Compound  Space group  Theory  Volume of the conventional unit cell (hexagonal axes, 57 atoms) [Å³]  Volume per atom [Å³]
Al1 Ca1 Zn17  R3m, #160  DFT (r2SCAN)  887.5  15.57